First-principles data

According to r2SCAN, Cd3ZnO4 [Pmn21] (at 300 K) has a third-order force as a percentage of the second-order force for classical thermal displacements of 25, a percent of heat-carrying phonon scattering due to four-phonon processes of 16 and a coherences' conductivity κ_C as a percentage of total lattice thermal conductivity of 3.

According to r2SCAN + SOC, Zn2CaF6 [P-31m] has a valence-band spin splitting of 0.00 meV, a VB spin-splitting coefficient α of 0.00 eV Å, a conduction-band spin splitting of 0.00 meV and a linear spin-splitting coefficient of the conduction band of 0.00 eV Å.